DFT results

[r²SCAN] tetragonal potassium silver selenide (KAgSe) (space group P4/nmm, no. 129): mass density = 4.80 g/cm³, E_compound − E_competing phases = 19 meV atom⁻¹, cohesive energy per atom = 2.89 eV atom⁻¹; vs expt.: density 4.84 g/cm³ (PbFCl type, X-ray density, X-ray diffraction)
[r²SCAN] YZnSi (space group I-4m2), no spin: mass density = 5.16 g/cm³, cohesive energy per atom = 4.11 eV atom⁻¹, total DOS at the Fermi energy = 0.404 per eV per atom
[r²SCAN+rVV10] rock-salt LuTe (space group Fm-3m, no. 225): mass density = 9.27 g/cm³, E_compound − E_competing phases = 63 meV atom⁻¹, cohesive energy per atom = 4.78 eV atom⁻¹, total DOS at the Fermi energy = 0.51 per eV per atom
[r²SCAN] K2SiS3 (space group C2/m): mass density = 2.05 g/cm³, cohesive energy per atom = 3.84 eV atom⁻¹
[r²SCAN+rVV10] tetragonal lithium aluminum hydride (LiAlH4) (space group I-4, no. 82): mass density = 0.76 g/cm³, cohesive energy per atom = 2.62 eV atom⁻¹; vs expt.: LiAlH4 (P21/c): density 0.917 g/cm³ (relative density), cohesive energy 1472.7 kJ/mol (298 K)
[PBEsol] tetragonal Ru-Cu-Al compound RuCu2Al3 (space group P4/mmm, no. 123): mass density = 6.559 g/cm³, mean NN distance = 2.555 Å, a-axis length = 3.012 Å, lattice parameter c = 8.624 Å, average of the 8 shortest interatomic distances from the Ru site = 2.539 Å
[r²SCAN+U] KFeI4 (space group P4/nbm): mass density = 3.81 g/cm³, E_compound − E_competing phases = 52 meV atom⁻¹
[r²SCAN] BaMnP2 (space group Imm2): mass density = 4.53 g/cm³, E_compound − E_competing phases = 85 meV atom⁻¹, cohesive energy per atom = 3.96 eV atom⁻¹, total DOS at the Fermi energy = 0.07 per eV per atom